{"compound": "Ru2CoCsO8", "space_group": "R-3", "method": "hybrid DFT (HSE06)", "computed bandgap [eV]": 0.0}